First-principles data

We ran HSE06 hybrid DFT on ruthenium at an interstitial site (Ruᵢ) in anatase (titania) (remark: further charges may be stable) and found that its transition level above valence band (+3/+2) is 2.49 eV, its transition level below conduction band (+3/+2) is 1.17 eV, its transition level above valence band (+2/0) is 3.63 eV and its transition level below conduction band (+2/0) is 0.03 eV.
When amorphous Sb₄TeS₅ is calculated with r2SCAN+rVV10 (remark: a learned potential made the glass), the density is 4.43 g/cm³.
When rhombohedral manganese titanate (011̄2) covered by trigonal silica (101̄0) is calculated with r2SCAN+rVV10, the shortest distance across is 1.62 Å.
We ran DFT (PBEsol) on Li₂CaGeSe₄ [No. 121] and found that its volume is 22.5 Å³/atom.